Calculated properties

Al6TeSe2S3 in #156
functional: rev-vdW-DF2
unit-cell volume: 292.3 Å³
number of atoms in the cell: 12

K2Fe2As2O9 in #2
functional: PBE+U
unit-cell volume: 269.7 Å³
number of atoms in the cell: 15

Ca2CuGa in #11
functional: r²SCAN+rVV10
unit-cell volume (Z = 2): 198.6 Å³

CoSnGe in #216
functional: r2SCAN meta-GGA
unit-cell volume: 204.5 Å³
number of formula units Z: 4
volume per atom: 17.04 Å³

HfZr4TiN6 in #6
functional: GGA-PBEsol
unit-cell volume: 136.1 Å³
number of formula units Z: 1
volume per atom: 11.34 Å³

HoMgIn in #189
functional: r2SCAN meta-GGA
unit-cell volume: 224.4 Å³
number of atoms in the cell: 9

Mn2PtNi6 in #12
functional: GGA-PBEsol
unit-cell volume (Z = 2): 204.2 Å³
volume per atom: 11.34 Å³

SeAs2O6F2 in P-3
functional: SevenNet-l3i5+D3(BJ) (machine-learned potential)
unit-cell volume: 161.5 Å³
number of formula units Z: 1

Na2TeBr6 in #148
functional: r²SCAN+rVV10
unit-cell volume (hexagonal axes): 825.1 Å³
number of formula units Z: 3

RuIrGeV in P4mm
functional: GGA-PBEsol
unit-cell volume: 54.24 Å³
number of atoms in the cell: 4

SrLaCuN2 in Pnma
functional: r2SCAN meta-GGA
unit-cell volume (Z = 4): 359.4 Å³

Na3Ac2Ta3O12 in #148
functional: HSE06 hybrid DFT
unit-cell volume (hexagonal axes): 786.0 Å³
number of formula units Z: 3

YIn3N4 in #221
functional: SevenNet-0+D3(BJ) (machine-learned potential)
unit-cell volume (8 atoms): 106.4 Å³

TaV5 in #164
functional: GGA-PBEsol
unit-cell volume (Z = 1): 83.31 Å³
volume per atom: 13.89 Å³

Ni2SiS3 in #44
functional: GGA-PBEsol
unit-cell volume: 188.2 Å³
number of formula units Z: 2

Ni4Rh2Pt3 in #12
functional: r2SCAN meta-GGA
unit-cell volume: 236.5 Å³
number of formula units Z: 2